Co₂Ga₃Rh in P4/mmm; DFT-r2SCAN; B0 194 GPa
Cd2TeS in I-42d; r²SCAN+rVV10; B0 52 GPa
Co₂NiZr₈ in C2/m; DFT-r2SCAN; B0 109 GPa
AgIrRu₂ in Pmmm; DFT-PBEsol; B0 245 GPa
CuLiPt₂ in Fm3̄m; PET-MAD-S 1.6 (machine-learned potential); B0 161 GPa
cubic cadmium(II) fluoride; optB88-vdW; B0 103 GPa; vs experimental value: bulk modulus = 106 GPa
AgPt5 in C2/m; PET-OMat-S (machine-learned potential); B0 209 GPa
F₈MnSb₂ in C2/m; r²SCAN+U+rVV10; B0 40 GPa